Computed values

crystal  space group  system  functional  remark  result
YbPt4Hg  F-43m  -  DFT-r2SCAN  -  computed fundamental gap including spin–orbit effects 0.00 eV
BaGaSbS4  P2_1/m  -  r2SCAN+rVV10  -  unsigned quadrupole coupling constant (QCC) of Ga 20.1 MHz; highest ν_NQR(Ga) 10.1 MHz; principal EFG component Vzz at the Sb site -22.3 ×10²¹ V/m²; Sb-site field-gradient asymmetry parameter 0.31; unsigned quadrupole coupling constant (QCC) of Sb 293 MHz; highest ν_NQR(Sb) 86.2 MHz
Sr3PbNiO6  R-3c  -  r2SCAN+U  -  nearest-neighbour Ni–O distance 2.10 Å; nearest-neighbour Pb–O distance 2.23 Å; nearest-neighbour Sr–O distance 2.52 Å
Ba3Zn2Ge4  C2/m  (001) surface, 8.9 Å film  DFT-HSE06  doubtful: it includes the strain energy of another functional's geometry  surface energy 0.73 J/m2
Te2O3F2  P-1  holes  r2SCAN + SOC  -  peak τ-scaled power factor σS²/τ at 300 K 21 ×10¹⁰ W/(m K² s); peak τ-scaled power factor σS²/τ at 600 K 32 ×10¹⁰ W/(m K² s); peak τ-scaled power factor σS²/τ at 900 K 33 ×10¹⁰ W/(m K² s)
Mg5RhAu2  Pbam  -  DFT-r2SCAN  -  imaginary dielectric function ε2 (interband only) at 0.5 eV 106; imaginary dielectric function ε2 (interband only) at 0.75 eV 78; imaginary dielectric function ε2 (interband only) at 1 eV 57; imaginary dielectric function ε2 (interband only) at 1.25 eV 37; imaginary dielectric function ε2 (interband only) at 1.5 eV 26; imaginary dielectric function ε2 (interband only) at 2 eV 16
La2Rh4BiSb3  P-4m2  -  DFT-r2SCAN  -  crystal density 9.43 g/cm^3
C6H8N10S2Zn  P-1  -  DFT-HSE06  -  computed smallest valence-to-conduction band separation at the same k-point 4.47 eV; computed fundamental gap including spin–orbit effects 4.46 eV